Calculated properties

Compound	Symmetry	Method	Result
ScRu4Sn3	I4/mmm	phonons alone in r²SCAN, at 300 K	electron MFP at 300 K from r²SCAN 44.9 nm
Ho6Zn23	Fm-3m	DFT-r2SCAN	modulus of rigidity (G) 49.5 GPa; Young's modulus E 125 GPa; Poisson ratio 0.26; mass density 8.48 g cm⁻³; bulk modulus under hydrostatic loading 87.4 GPa; universal anisotropy index A^U 0.31